CuSc$_{6}$N$_{4}$ (copper scandium nitride) in #139; DFT (r2SCAN); cell volume V (Z = 2) 295.9 Å³
Y2PtP in Amm2; vdW-DF2; cell volume V 188.3 Å³; number of formula units Z 2
La2Y3LuO9 in P3m1; BEEF-vdW; cell volume V 221.8 Å³; number of atoms in the cell 15
CaNi$_{2}$P$_{2}$ (calcium nickel phosphide) in #139; DFT (r2SCAN); cell volume V 140.9 Å³; number of formula units Z 2; volume per atom 14.09 Å³
HfSe5 in Cmcm; r2SCAN+D3(BJ); cell volume V (24 atoms) 620.1 Å³; volume per atom 25.84 Å³
Nb$_{3}$Ru$_{2}$Mo$_{2}$ intermetallic in #166; DFT-PBEsol; cell volume V (hexagonal axes) 327.4 Å³; number of formula units Z 3
PtAg intermetallic in #221; mBEEF; cell volume V (2 atoms) 31.74 Å³
Y$_{2}$NiN$_{2}$ (yttrium nickel nitride) in #139; r2SCAN+rVV10; cell volume V 141.5 Å³; number of formula units Z 2; volume per atom 14.15 Å³
Pr$_{4}$CoBr$_{5}$ (praseodymium cobalt bromide) in #12; r2SCAN+rVV10; cell volume V 632.4 Å³; number of atoms in the cell 20; volume per atom 31.62 Å³
MnZrO$_{3}$ (manganese zirconium oxide) in #161; DFT (LDA); cell volume V (hexagonal axes, 30 atoms) 344.5 Å³
HgCu$_{2}$SiSe$_{2}$Te$_{2}$ in #5; HISS+SOC; cell volume V (Z = 2) 400.6 Å³; volume per atom 25.04 Å³
Fr2PdF6 in Fm-3m; DFT-PBEsol; cell volume V (36 atoms) 757.4 Å³
Sc6Ir7Al16 in Fm-3m; DFT (r2SCAN); cell volume V 1864 Å³; number of atoms in the cell 116
YAg$_{3}$Pd$_{8}$Bi$_{4}$ intermetallic in #139; PET-MAD-S 1.6 (machine-learned potential) (remark: doubtful: it relaxed to a cell whose proportions differ from the given one's by over 8%); cell volume V 612.0 Å³; number of atoms in the cell 32
BaCu in Cmcm; N12; cell volume V (8 atoms) 260.0 Å³; volume per atom 32.51 Å³
Mn6FeIr3 in Cmmm; DFT (r2SCAN); cell volume V 270.4 Å³; number of atoms in the cell 20